Task: estimate the hybrid DFT (HSE06) result for Sb interstitial migration in zinc-blende gallium(III) arsenide (q = +1).
Answer: barrier to long-range migration in 3D 0.91 eV